First-principles data

formula  symmetry  case  method  magnetic ions' share of the states at the poorer edge of the gap by DMFT, taken as 0 if there is no gap or a wide band sets it [%]
NbSe5  Cmcm  -  r2SCAN+DMFT at 600 K with a fixed double counting  0.00
Li6Nb4Mn5H30  I-4  double counting: fixed, bands: pbesol, kelvin: 600  PBEsol+DMFT at 600 K with a fixed double counting  0.00